compound & symmetry & system & functional & remark & result \\
\hline
VNiO₄ & C2/m, monoclinic & +3% uniaxial strain along [010] & r2SCAN+rVV10 & - & density of states within about 0.4 eV of the Fermi energy 0.194 states/eV per atom; spin polarisation near the Fermi level 95.42 %; largest single-site spin moment (m_max) 0.933 μB \\
Au2Ag2SnBi & I4mm & - & HSE06 & - & density of states within about 0.4 eV of the Fermi energy 0.291 states/eV per atom \\
ZnRh₉Nb₂ & P4/mmm, tetragonal & point defect Zn_Nb (q = 0), 48-atom cell & HSE06 & - & density of states within about 0.4 eV of the Fermi energy 0.548 states/eV per atom \\
MgGa2Al2 & I4/mmm & neutral Mg-on-Al antisite, 45-atom cell & HSE12s & doubtful & density of states within about 0.4 eV of the Fermi energy 0.242 states/eV per atom \\